DFT results

Crystal; Space group; Case; Method; Remark; Result
Pr2MoC2; #136; -; DFT-r2SCAN; -; bulk modulus 125 GPa
MoPt2; Cmcm; -; DFT-r2SCAN; -; "reflectance at 450 nm 61 %; reflectance at 550 nm 61 %; reflectance at 633 nm 59 %; reflectance at 650 nm 59 %"
Ta4Co5As5; #82; selenium on the arsenic site, growth environment most conducive to this defect, lattice site 2c (0, 0.5, 0.25); r2SCAN with HSE06 band edges; -; "defect formation energy of the +1 charge state for EF at the valence band edge -0.52 eV; defect formation energy of the 0 charge state for EF at the valence band edge 1.32 eV"
La3Ni2Cu3; #63; -; DFT-r2SCAN; -; "n(Cu 3d) per atom summed over filled states 9.7; Cu 3d-band center vs. EF (occupied states) -3.23 eV"
Ti2VCoIr2Al2; P-4m2; -; DFT-r2SCAN; -; formation enthalpy -0.9 eV atom⁻¹
amorphous Zn77In23 oxide; -; -; DFT-r2SCAN; a learned potential made the glass; low-frequency dielectric constant 12.792
Sr3Te4O11; P-1; -; DFT-r2SCAN; -; VB1–VB2 splitting 0.00 eV
SrNb2Ir2; #139; -; DFT-r2SCAN; -; "reflectance at 450 nm 48 %; reflectance at 550 nm 43 %; reflectance at 633 nm 43 %; reflectance at 650 nm 43 %"
Tl3Re2NBr10; #139; -; r2SCAN+rVV10; -; "absolute value of the spin moment μS at the Re site (SOC included) 0.72 μ_B; absolute value of the spin moment μS at the N site (SOC included) 0.25 μ_B"
Zn4Ta3NF20; #12; -; DFT-r2SCAN; -; cell volume per atom 16 A^3/atom
Sc2AgS; #63; -; DFT-r2SCAN; -; "elastic stiffness C44 49.8 GPa; elastic stiffness C55 63.1 GPa"
NiMo2Re2S8; #44; -; DFT-r2SCAN; -; formation enthalpy -0.8 eV atom⁻¹
Na2IrO3; C2/m; -; DFT-r2SCAN; -; formation enthalpy -1.4 eV atom⁻¹
BaSmCuTeSe2; #63; -; r2SCAN+rVV10; -; VB1–VB2 splitting 0.08 eV
Cs4PbCl6; #167; -; r2SCAN+rVV10 and r2SCAN; -; "Froehlich coupling parameter of the electron polaron 5.63; Fröhlich α (holes) 14.7; mean energy of the longitudinal polar phonons 21 meV"
HfPd5Ge; #123; -; DFT-r2SCAN; -; "L* 82; a* value -2; yellowness (b*) 0.00; CIELAB chroma C* 2"